DFT results

hexagonal Hf4SnC3 in P63/mmc, hexagonal, element: Hf by a learned potential, harmonic, on a structure that the potential relaxed and DFT didn't -> lowest Γ-point optical phonon frequency from a machine-learned potential (negative if imaginary) 37 cm⁻¹, MLIP highest zone-center phonon frequency without the non-analytical correction 647 cm⁻¹, lowest phonon frequency at cell-doubling wavevectors from a machine-learning potential (negative if imaginary) 22 cm⁻¹, wavenumber of the largest imaginary mode from a machine-learned force field (written as negative, 0 if absent) 0 cm⁻¹, maximum phonon frequency (machine-learning potential) 670 cm⁻¹, first moment of the normalised phonon DOS from a machine-learned potential 307 cm⁻¹
MoNi2ZnP3 in Pm by PET-MAD, harmonic, on a structure that the potential relaxed and DFT didn't -> lowest Γ-point optical phonon frequency from a machine-learned potential (negative if imaginary) 20 cm⁻¹, MLIP highest zone-center phonon frequency without the non-analytical correction 402 cm⁻¹, lowest phonon frequency at cell-doubling wavevectors from a machine-learning potential (negative if imaginary) -29 cm⁻¹, wavenumber of the largest imaginary mode from a machine-learned force field (written as negative, 0 if absent) -29 cm⁻¹, maximum phonon frequency (machine-learning potential) 404 cm⁻¹